[AM05] NiAs-type barium monoxide in P6₃/mmc, hexagonal, biaxially strained by -1% in the (10-10) plane: lowest optical phonon at the zone centre (negative if imaginary) = 85.28 cm⁻¹
[r2SCAN+rVV10] NpS₂Br₂ in C2/m, monoclinic: energy above hull = 33 meV/atom, cohesive energy = 4.19 eV/atom, density = 5.21 g/cm³, formation energy with spin-orbit coupling = -1.372 eV/atom
[DFT (r2SCAN)] Ba₂Zn₄Al₃Sn in P-4m2, tetragonal: interband ε2 (3 eV) = 14, interband ε2 (5 eV) = 5.0
[AM05] chalcopyrite cadmium germanium arsenide in I-42d, tetragonal: elastic constant C33 = 78.0 GPa, elastic constant C44 = 39.7 GPa, elastic constant C66 = 38.4 GPa [experiment: C33 = 86.6 GPa (single crystal), C44 = 43.2 GPa (single crystal), C66 = 40.8 GPa (tetragonal, single crystal, 298 K)]